Computed values

crystal, space group, case, functional, energy gap E_g of the HSE06 starting point for one-shot GW [eV]
MnWO4 (manganese tungsten oxide), #13, start: HSE06, DFT (HSE06), 3.34